Calculations on F2 Mo1 O1 (space group Immm) with r²SCAN+U+rVV10 yield a d ln μ/d ln V of the magnetic moment μ of 0.10 and a K of 45.8 GPa.
With r²SCAN with HSE06 band edges, we obtain for antisite Ca on the Pd sublattice in Ba2 Ca1 O6 Pd3 (space group Fmmm) (site 16n at 0.16 0 0.15, in the growth that favours it most) a formation energy with the Fermi level at midgap of 1.78 eV.
With r²SCAN, we obtain for Y2PtAu3Ga4 (space group P-4m2) a cell volume per atom of 19.3 Å³ per atom.
With GGA-PBEsol, we obtain for Ba2 Cd1 In2 O6 (space group C2/m) (remark: doubtful) a mean high-frequency relative permittivity of 5.159 and a mean long-wavelength refractive index of 2.271.
With r²SCAN, we obtain for Ba1 In6 O12 Sr2 (space group P6̄) a stiffness matrix element C11 of 214 GPa, a stiffness matrix element C12 of 99.0 GPa, a stiffness matrix element C13 of 96.1 GPa, a stiffness matrix element C33 of 282 GPa and a stiffness matrix element C44 of 64.2 GPa.
With r²SCAN, we obtain for Rh2 Si4 Y1 (space group Pnma) a CIELAB lightness of 74, a CIE a* of -1, a colour coordinate b* of 0.00 and a CIELAB chroma of 1.
Calculations on As1 I1 Se1 (space group P2₁/c) with r²SCAN + spin-orbit coupling yield an electrical conductivity per relaxation time σ/τ of the undoped material at 900 K of 0.00071 ×10¹⁸ per Ω m s.
Calculations on Cu1 Ga2 Ir1 (space group Cmme) with r²SCAN yield a Bader volume averaged over Ir sites of 19.3 Å3, a Bader volume averaged over Cu sites of 12.0 Å3 and a Bader volume averaged over Ga sites of 11.5 Å3.
With r²SCAN, we obtain for Pd3 Sr2 (space group Cmce) a shear modulus of 25 GPa and a modulus of elasticity in tension of 66 GPa.
With HSE06+D3(BJ), we obtain for Nb1 S8 Ta2 V1 (space group Pmm2) a formation energy from the elements of -1.25 eV/atom.
With r²SCAN + spin-orbit coupling, we obtain for Ni3 Se4 Tl2 (space group Fmmm) a magnitude of the valence-band spin splitting of 0.00 meV, a VB spin-splitting coefficient α of 0.00 eV Å, a SOC-induced conduction-band spin splitting of 0.00 meV and a conduction-band spin-splitting coefficient α of 0.00 eV Å.
With r²SCAN+rVV10 with HSE06 band edges, we obtain for a native Se interstitial in ordered GeSe₀.₇₅S₀.₂₅ (space group P1̄) (remark: further charges may be stable) an E(2+/0) - E_VBM of 0.15 eV, an E_CBM - E(2+/0) of 1.30 eV, an E(0/2-) - E_VBM of 0.90 eV and an E_CBM - E(0/2-) of 0.55 eV.